Simulation summary

r²SCAN+D3(BJ)-ATM predicts that AuCd2InSe4 in Cm has a volume of the conventional unit cell (Z = 2) of 446.4 Å³.
r²SCAN predicts that tetragonal perovskite HfO₃Sr has a volume of the conventional unit cell (20 atoms) of 271.7 Å³ and a volume per atom of 13.59 Å³.
r²SCAN predicts that GeS₂-II has a volume of the conventional unit cell of 291.1 Å³ and a number of formula units Z of 4.
HSEsol+SOC predicts that BaPtSiZn₂ in I4mm has a volume of the conventional unit cell (Z = 2) of 201.3 Å³.
r²SCAN predicts that AlAsInSb in Pm has a volume of the conventional unit cell (8 atoms) of 230.3 Å³.
LDA predicts that LuO₄Ta in I4̄m2 has a volume of the conventional unit cell (Z = 2) of 166.7 Å³.
SevenNet-0 (machine-learned potential) gives HfNbO₈Zr₂ in Amm2 a volume of the conventional unit cell of 274.6 Å³ and a number of atoms in the cell of 24.
HSE06 gives Cu₂Pd₃ in I4/mmm a volume of the conventional unit cell of 138.1 Å³ and a number of atoms in the cell of 10.
GGA-PBEsol gives HgS₇Sn₃Zn₃ in R3m a volume of the conventional unit cell (hexagonal axes, Z = 3) of 1047 Å³.
MACE-MPA-0 (machine-learned potential) gives Ca₄CdSn₂ in R3̄m a volume of the conventional unit cell (hexagonal axes) of 659.7 Å³, a number of formula units Z of 3 and a volume per atom of 31.42 Å³.
r²SCAN gives Sr2NiIrO5 in P4/mmm a volume of the conventional unit cell of 118.2 Å³ and a number of formula units Z of 1.
r²SCAN+U gives F₁₄Tc₂V₃ in P1̄ a volume of the conventional unit cell of 250.4 Å³ and a number of atoms in the cell of 19.
PET-OMat-S (machine-learned potential) predicts that HfMo₂N in Cmmm has a volume of the conventional unit cell (Z = 2) of 116.4 Å³.
GGA-PBEsol predicts that Hf₂KLaO₆ in Amm2 has a volume of the conventional unit cell of 272.7 Å³, a number of atoms in the cell of 20 and a volume per atom of 13.64 Å³.
r²SCAN+rVV10 predicts that Ga₆LiSi in R3̄m has a volume of the conventional unit cell (hexagonal axes, Z = 6) of 947.5 Å³.
LDA gives L12 Ir₃Ti a volume of the conventional unit cell of 55.30 Å³ and a number of atoms in the cell of 4.